Simulation summary

AgBSe2 (space group I-42d), interstitial H | r2SCAN with HSE06 band edges | (+1/-1) transition level above the valence band: 0.67 eV | (+1/-1) transition level below the conduction band: 1.95 eV
alpha-PbAlO4B | HSEsol | theoretical energy gap: 3.97 eV
Sn4CoMnCr6 (space group I4mm, #107) | PBEsol (remark: doubtful) | DOS near EF (about ±0.4 eV): 1.065 states/eV per atom | largest single-site spin moment (m_max): 1.874 Bohr magnetons | formation energy referenced to the P4mm phases of Cr3MnSn2 and Cr3CoSn2: -3.120 meV per atom | spin polarisation of the electronic states near the Fermi level: 12.51 %
Na2Mg(SeO4)2·2H2O (space group P-1) | r2SCAN | electron effective mass: 0.56 m_e
Al2CaSiO6 (space group C2, #5) | r2SCAN | slope of Eg versus pressure: 52.2 meV/GPa | theoretical band gap volume deformation potential: -7.72 eV | theoretical slope of the minimum direct gap vs. ln(V/V0): -7.87 eV | incompressibility K: 148 GPa
amorphous Zn70In30 oxide | r2SCAN+rVV10 (remark: a learned potential made the glass; this method failed its lab check; its conductivities tend to be low) | κAF at 300 K: 0.775 W/(m K) | thermal diffusivity α at 300 K: 0.292 mm²/s
magnesium metaphosphate (MgP2O6) (space group C2/c, #15), substitutional carbon on the oxygen site (C_O), 8f site at (0.08, 0.11, 0.15) | r2SCAN with HSE06 band edges | N_unpaired (q = +2): 0.00 | N_unpaired (q = +1): 1 | N_unpaired (q = 0): 2 | N_unpaired (q = -1): 1 | N_unpaired (q = -2): 0.00
AlPtTh (space group P-62m, #189) | r2SCAN | imaginary part of the dielectric constant due to interband transitions at 3 eV: 13 | imaginary part of the dielectric constant due to interband transitions at 5 eV: 11